Q: What does r2SCAN give for Ta7InO19 (space group No. 188) (T/K = 300)?
A: The frequency below which heat is carried in 100 nm grains (50%) is 87 cm-1 and the frequency below which heat is carried in 100 nm grains (90%) is 459 cm-1.

Task: estimate the HSE06 result for a (211)-oriented Mg4P6ON12 surface (space group No. 217) (terminated by a half layer of N over 2 P, from the bulk band edges).
Answer: surface ionization energy 7.73 eV